Q: What does r2SCANh give for TiFeSr$_2$O$_6$ in P4/mmm?
A: The unit-cell volume is 230.4 Å³ and the number of atoms in the cell is 20.

Task: estimate the rev-vdW-DF2 result for Sn$_6$CuZnO$_8$ in I4mm.
Answer: unit-cell volume 552.5 Å³ and number of formula units Z 2

Q: What does DFT-r2SCAN give for Ru$_5$Ir in Cmmm?
A: The unit-cell volume (12 atoms) is 164.5 Å³.

Q: What does r2SCAN+rVV10 give for Er(OH)Se in Pnnm?
A: The unit-cell volume (32 atoms) is 499.8 Å³ and the volume per atom is 15.62 Å³.

Q: What does DFT-r2SCAN give for CuBaBSe$_3$ in Pmn2$_1$?
A: The unit-cell volume is 660.7 Å³, the number of formula units Z is 4 and the volume per atom is 27.53 Å³.

Task: estimate the DFT-PBE result for VSrS$_3$ in P6$_3$/mmc.
Answer: unit-cell volume 209.9 Å³ and number of atoms in the cell 10

Q: What does PET-OMat-S (machine-learned potential) give for Hf2ZrC3 in Immm?
A: The unit-cell volume is 152.5 Å³, the number of atoms in the cell is 12 and the volume per atom is 12.71 Å³.

Q: What does DFT-r2SCAN give for Ga$_5$VTi in Pmc2$_1$?
A: The unit-cell volume (14 atoms) is 220.2 Å³.

Q: What does DFT-HSE06 give for Cd$_3$O$_2$S in Cmc2$_1$?
A: The unit-cell volume (Z = 4) is 451.7 Å³.

Task: estimate the DFT-r2SCAN result for BaGeO$_2$ in C2/c.
Answer: unit-cell volume 340.2 Å³ and number of atoms in the cell 16

Task: estimate the r2SCAN+rVV10 result for orthorhombic Sr$_2$Si.
Answer: unit-cell volume 394.7 Å³ and number of formula units Z 4

Task: estimate the DFT-r2SCAN result for Pt$_7$OsRu$_8$VSc$_{15}$ in Cm.
Answer: unit-cell volume 1060 Å³ and number of atoms in the cell 64

Task: estimate the DFT-PBEsol result for RuSr$_3$S$_6$ in R-3c.
Answer: unit-cell volume (hexagonal axes, 60 atoms) 1272 Å³

Q: What does DFT-r2SCAN give for BiLa$_7$P$_3$S$_3$ in R3?
A: The unit-cell volume (hexagonal axes, 42 atoms) is 1180 Å³.

Task: estimate the DFT-r2SCAN result for NbRbS$_2$ in P6$_3$/mmc.
Answer: unit-cell volume 170.0 Å³ and number of atoms in the cell 8

Task: estimate the SevenNet-l3i5 (machine-learned potential) result for Pb$_2$TiBaO$_6$ in P4mm.
Answer: unit-cell volume 155.0 Å³ and number of atoms in the cell 10